compound & space group & method & result \\
\hline
Ni$_4$O$_9$P$_2$ & P2$_1$/c, no. 14 & r2SCAN+U & unit-cell volume (60 atoms) 627.0 Å³ \\
Ti$_2$HfC & Cmmm, no. 65 & r²SCAN & unit-cell volume 124.9 Å³; number of formula units Z 2; volume per atom 15.61 Å³ \\
Fe$_2$BaSe$_3$ & Pnma, no. 62 & BLYP & unit-cell volume 668.4 Å³; number of atoms in the cell 24 \\
La3Au5 & Fdd2 & r²SCAN & unit-cell volume 1621 Å³; number of atoms in the cell 64; volume per atom 25.33 Å³ \\
TiCF7 & P21/c & r2SCAN+U+rVV10 & unit-cell volume (Z = 4) 436.0 Å³ \\
BiFeLa$_3$ & R3m, no. 160 & r²SCAN & unit-cell volume (hexagonal axes, Z = 3) 440.1 Å³ \\
Mo$_5$Ge$_3$C & P6$_3$/mcm, no. 193 & r²SCAN & unit-cell volume 252.4 Å³; number of formula units Z 2 \\
Sb$_2$S$_2$Te & R3m, no. 160 & SevenNet-0+D3(BJ) (machine-learned potential) & unit-cell volume (hexagonal axes, Z = 3) 394.9 Å³ \\
Fe$_5$O$_3$H$_3$F$_7$ & P1, no. 1 & r2SCAN+U & unit-cell volume (Z = 1) 193.9 Å³ \\
W4C3 & R-3m & r2SCAN+SOC & unit-cell volume (hexagonal axes, 21 atoms) 237.8 Å³ \\
NiAs-type PbPt & - & MACE-MPA-0 (a learned potential that was trained on PBE), at its own relaxed structure and not DFT's & unit-cell volume 92.20 Å³; number of formula units Z 2; volume per atom 23.05 Å³ \\
SrLuAgSSe2 & Cmcm & SevenNet-0 (machine-learned potential) & unit-cell volume (24 atoms) 583.9 Å³ \\
Bi$_6$Nb$_5$Ta & Cm, no. 8 & LDA & unit-cell volume (24 atoms) 527.8 Å³ \\
Co$_2$TcO$_7$H$_3$ & R$\bar{3}$, no. 148 & r2SCAN+U+rVV10 & unit-cell volume (hexagonal axes, Z = 12) 1721 Å³; volume per atom 11.03 Å³ \\
Cu$_4$BaKS$_4$ & Cmmm, no. 65 & r²SCAN & unit-cell volume (20 atoms) 379.8 Å³; volume per atom 18.99 Å³ \\
Al$_2$Co$_3$BaO$_7$ & Cm, no. 8 & r2SCAN+U & unit-cell volume (26 atoms) 320.6 Å³ \\